Calculated properties

| Crystal | Symmetry | Method | Result |
|---|---|---|---|
| HfZrMoGa | P4mm, tetragonal | SevenNet-0 (machine-learned potential) | unit cell volume 76.46 Å³; number of formula units Z 1 |
| Ti2ZnGa | I4/mmm, tetragonal | mBEEF | unit-cell volume 122.2 Å³; number of atoms in the cell 8; volume per atom 15.28 Å³ |
| Cu4RuAl5 | P4/mmm, tetragonal | PBEsol | unit-cell volume (10 atoms) 129.8 Å³ |
| Ba2Ta15O32 | R-3, rhombohedral | r²SCAN | cell volume V (hexagonal axes) 1876 Å³; number of formula units Z 3 |